Calculated properties

Hf1 La2 O8 Rb4 Sr1 [Cmce, no. 64]
functional: r²SCAN+rVV10
unit cell volume: 1156 Å³
number of atoms in the cell: 64

Ge4 S2 Se3 Sn1 [R3m, no. 160]
functional: DFT (PBEsol)
unit cell volume (hexagonal axes): 652.2 Å³
number of formula units Z: 3
volume per atom: 21.74 Å³